Crystal; Symmetry; System; Functional; Remark; Result
alpha-quartz silica; P3₂21, no. 154; As_Si–F_O complex; HSE06 hybrid DFT; -; "E_bind (energy released on pairing) for As_Si• + F_O• ⇌ (As_Si-F_O)•• -1.06 eV; E_bind (energy released on pairing) for As_Si′ + F_O• ⇌ (As_Si-F_O)× 4.15 eV; E_bind (energy released on pairing) for As_Si′ + F_O′ ⇌ (As_Si-F_O)′′ 0.58 eV"
PtTeSe; P3m1, no. 156; -; r²SCAN+rVV10; -; "imaginary part of the interband dielectric function at 3 eV 13; imaginary part of the interband dielectric function at 5 eV 7.1"
Sn₂Mg₆Ba; P4/mmm, no. 123; -; r2SCAN meta-GGA; -; "450 nm reflectance 65 %; 550 nm reflectance 68 %; 633 nm reflectance 69 %; 650 nm reflectance 69 %"
Tb2PdSb4; P-4m2; -; r2SCAN meta-GGA; -; "volumetric mass density 8.29 g/cc; E_hull (compound itself excluded from the hull) 63 meV atom⁻¹; density of states at the Fermi level 0.42 per eV per atom"
Ni₃Ca₂Ge; R3̄m, no. 166; -; r2SCAN meta-GGA; -; "mean Ca Bader volume 12.7 Å3; mean Ni Bader volume 16.8 Å3; mean Ge Bader volume 19.7 Å3"
B20 GaPt; -; -; HSE06+SOC; -; "thermopower of the undoped material at room temperature assuming DOS-proportional scattering 2 μV/K; thermopower of the undoped material at 600 K assuming DOS-proportional scattering -13 μV/K; thermopower of the undoped material at 900 K assuming DOS-proportional scattering -27 μV/K"
AuRbC₂; P4/mmm, no. 123; -; r²SCAN shifted to the HSE06 gap; -; "n(E ⊥ c) at 589 nm 1.75; nc(589 nm) 2.65"
CoTi4(PO4)6; R-3; -; HSE06 hybrid DFT; -; calculated band-gap energy 4.33 eV
InGa2Ge2; I4/mmm; -; r2SCAN meta-GGA; -; "unscreened plasma frequency 5.81 eV; root-mean-square Fermi velocity 9.56 ×10⁵ m/s; interconnect figure of merit ρλ 15.2 ×10⁻¹⁶ Ω m²; lowest Drude plasma frequency 4.39 eV; max. plasma freq. 6.40 eV; resistivity–mean free path product along the best axis 12.9 ×10⁻¹⁶ Ω m²"
Ag₃HfS₄; P4̄3m, no. 215; -; PBEsol+SOC; doubtful: it includes the strain energy of another functional's geometry; formation energy per atom -0.50 eV per atom
YCuS2; P212121; -; r²SCAN+SOC; The undoped crystal's own electrons and holes change the coefficient by 10 μV/K or more up to 10¹⁸ per cm³ at 900 K, and the second set's often at heavier doping and lower temperature too. Those values hang on the gap, and on giving electrons and holes the same relaxation time. r2SCAN usually makes a gap too narrow. HSE06 gives these bands a gap of 2.10 eV; thermopower of the undoped material at 900 K assuming DOS-proportional scattering -725 μV/K
Sm2Tc2O7; Fd-3m; -; r²SCAN and HSE06; -; ωLO,max 702 cm-1
SnSi₂As₄; P4̄2m, no. 111; -; r2SCAN meta-GGA; -; formation energy per atom -0.04 eV per atom
FrY(BH4)4; I41/a; -; r2SCAN meta-GGA; -; formation energy per atom -0.37 eV per atom
Ti₃V₂WP₆O₂₄; R3, no. 146; -; r²SCAN+U; -; "rigidity modulus 59.3 GPa; modulus of elasticity in tension 155 GPa; negative ratio of transverse to axial strain 0.31; volumetric mass density 3.70 g/cc; bulk modulus under hydrostatic loading 132 GPa; universal elastic anisotropy (AU) 0.18"
63.4SiO₂·22B₂O₃·14.6SrO glass; -; -; r²SCAN with HSE06's shift; a learned potential made the glass; "calculated Tauc bandgap Eg 7.096 eV; n (λ = 633 nm) 1.514"